[DFT-r2SCAN] hexagonal Ni5Si in P-62m: relative change in magnetic moment per unit volumetric strain, (dM/M)/(dV/V) = 4.26, bulk modulus −V(∂P/∂V) = 232 GPa